r²SCAN gives orthorhombic Zn2GeAs4 in Pnma a vibrational free energy (50 K) of 30 meV/atom, a vibrational free energy (100 K) of 25 meV/atom, a vibrational free energy (200 K) of 5 meV/atom, a vibrational free energy (298 K) of -26 meV/atom, a vibrational free energy (600 K) of -164 meV/atom and a vibrational free energy (1000 K) of -407 meV/atom.
r²SCAN predicts that double perovskite LiSm2OsO6 has a vibrational free energy (50 K) of 62 meV/atom, a vibrational free energy (100 K) of 61 meV/atom, a vibrational free energy (200 K) of 51 meV/atom, a vibrational free energy (298 K) of 33 meV/atom, a vibrational free energy (600 K) of -58 meV/atom and a vibrational free energy (1000 K) of -234 meV/atom.
r²SCAN gives orthorhombic Er(SeO3)Cl in Pnma a vibrational free energy (50 K) of 57 meV/atom, a vibrational free energy (100 K) of 54 meV/atom, a vibrational free energy (200 K) of 39 meV/atom, a vibrational free energy (298 K) of 16 meV/atom, a vibrational free energy (600 K) of -93 meV/atom and a vibrational free energy (1000 K) of -294 meV/atom.
r²SCAN predicts that trigonal Cs2HfF6 in P-3m1 has a vibrational free energy (50 K) of 37 meV/atom, a vibrational free energy (100 K) of 31 meV/atom, a vibrational free energy (200 K) of 8 meV/atom, a vibrational free energy (298 K) of -24 meV/atom, a vibrational free energy (600 K) of -165 meV/atom and a vibrational free energy (1000 K) of -409 meV/atom.